First-principles data

DFT-r2SCAN gives CaIr2Ga5 (Immm) an E above hull of 80 meV/atom, a cohesion energy of 4.35 eV per atom, a D(EF) of 0.35 per eV per atom, a γ_band of 6.64 mJ/(mol K²), a ρ_calc of 8.96 g/cm^3 and a SOC-corrected formation energy of -0.522 eV per atom.
DFT-r2SCAN predicts that Sr2Ca3Pd2 (C2/m) has an E above hull of 23 meV/atom, a cohesion energy of 3.01 eV per atom, a D(EF) of 0.43 per eV per atom, a γ_band of 7.07 mJ/(mol K²) and a ρ_calc of 3.68 g/cm^3.
DFT-r2SCAN predicts that CrB-type strontium monosilicide (SrSi) (Cmcm) has a mean linear expansion coefficient α at 300 K of 13.00 ppm/K, a Grüneisen γ(300 K) of 1.293, a constant-pressure heat capacity (Cp) at 300 K of 47.92 J/(mol K) and a standard entropy at 298.15 K of 66.66 J/(mol K).
DFT-r2SCAN gives Sr2HfNbO6 (P4/mmm) an E above hull of 42 meV/atom, a cohesion energy of 6.67 eV per atom, a D(EF) of 0.13 per eV per atom, a γ_band of 3.0 mJ/(mol K²), a ρ_calc of 6.63 g/cm^3 and a SOC-corrected formation energy of -3.331 eV per atom.